* C14 ScRu₂: r2SCAN volume of the conventional unit cell (Z = 4) 193.6 Å³